First-principles data

## hexagonal HfOS in P6₃mc, hexagonal
r2SCAN+rVV10 results
net moment: 0.00 μB/formula unit

## TaZrMn4 in F-43m
DFT-LDA results
remark: another spin order may be lower
magnetic moment per formula unit: 2.01 μB

## MgCdTi2O6 in R3
r2SCAN meta-GGA results
total magnetic moment: 0.00 μB per formula unit

## monoclinic Mg₂(CH₂O₂N)(BO₃) in P2₁, monoclinic
r2SCAN+rVV10 results
total spin moment: 0.00 μB/formula unit

## orthorhombic La₂AlTe in Cmcm, orthorhombic
r2SCAN meta-GGA results
remark: the magnetic order is undecided
total magnetic moment: 0.22 μB/formula unit

## triclinic Fe₁₃Ge₂ in P1̄, triclinic
r2SCAN meta-GGA results
net magnetic moment: 33.44 μB per formula unit

## Ca4AsBr5 in C2/m
HSEsol results
net magnetic moment: 0.00 μB per formula unit

## monoclinic RbY₂BiAl₂Ti₂O₁₂ in Cm, monoclinic
r2SCAN meta-GGA results
total spin moment: 0.00 μB per formula unit

## monoclinic Tl₂Cu₂O₃ in C2/m, monoclinic
r2SCAN meta-GGA results
remark: the magnetic order is undecided
total magnetic moment: 0.9 μB per formula unit

## orthorhombic MnFe₅PtCo in Amm2, orthorhombic
PBEsol+SOC results
remark: another spin order may be lower
net moment: 17.83 μB/formula unit

## hexagonal Ti₃Pd₂PtIn₃ in P6̄2m, hexagonal
DFT-LDA results
net moment per formula unit: 0.00 μB

## hexagonal LaLu₂N₃ in P6₃/mmc, hexagonal
r2SCAN meta-GGA results
magnetic moment: 0.00 μB per formula unit

## hexagonal Rh₃In₂Pb in P6/mmm, hexagonal
r2SCAN meta-GGA results
magnetic moment: 0.00 μB/formula unit

## monoclinic WMoO₆ in P2/m, monoclinic
r2SCAN+U results
magnetic moment: 0.00 μB/formula unit

## Y5Sb4S in R-3m
r2SCAN meta-GGA results
net moment per formula unit: 0.00 μB

## cubic SrCu₃Si₄O₁₂ in Im3̄, cubic
B3PW91 results
remark: another spin order may be lower
total magnetic moment: 3.0 μB/formula unit

## Mn8Fe3NiAs4 in P-43m
DFT (PBEsol) results
remark: doubtful; another spin order may be lower
magnetic moment: 12.02 μB per formula unit

## tetragonal Co₃Ni₄Pt in P4/mmm, tetragonal
DFT-LDA results
magnetic moment per formula unit: 7.89 μB

## TaNb4C4N in C2/m
r2SCAN meta-GGA results
net magnetic moment: 0.00 μB/formula unit

## monoclinic Tl₂RuCl₂Br₄ in C2/m, monoclinic
HSE06 hybrid DFT results
remark: another spin order may be lower
net magnetic moment: 2.00 μB/formula unit

## cubic Mn₃Pt in Pm3̄m, cubic
WC results
magnetic moment: 1.73 μB per formula unit

## DyNiPtO4 in P-1
r2SCAN+U results
remark: 4f moments left out
magnetic moment: 1.81 μB/formula unit

## monoclinic TiMo₃C₄ in Pm, monoclinic
r2SCAN meta-GGA results
total spin moment: 0.00 μB/formula unit

## rhombohedral Co₂Cu₃ in R3̄m, rhombohedral
revTPSS results
remark: other calculations of this phase find no net moment
total spin moment: 3.27 μB/formula unit

## tetragonal PrFeGe₃ in I4mm, tetragonal
r2SCAN meta-GGA results
remark: 4f moments left out
magnetic moment: 1.06 μB per formula unit

## CaCuIn3 in Pnma
r2SCAN meta-GGA results
net magnetic moment: 0.00 μB/formula unit

## berthierite (FeSb2S4) in Pnma
r2SCAN+rVV10 results
remark: in its own antiferromagnetic order
net magnetic moment: 0.00 μB/formula unit

## monoclinic Fe₃CoAs₄ in Pm, monoclinic
r2SCAN meta-GGA results
remark: the magnetic order is undecided
net magnetic moment: 0.00 μB per formula unit

## tetragonal NaFeNb₂O₆ in P4₂/nmc, tetragonal
r2SCAN meta-GGA results
total magnetic moment: 3.55 μB/formula unit

## orthorhombic MgRuAl in Pmmm, orthorhombic
SCAN results
total spin moment: 0.33 μB per formula unit

## tetragonal Na₄Ni₂Si₂₃ in P4₂/mmc, tetragonal
HSE06 hybrid DFT results
net magnetic moment per formula unit: 0.00 μB

## hexagonal FeGa₃O₆ in P6̄m2, hexagonal
PBE0 results
total magnetic moment: 0.00 μB/formula unit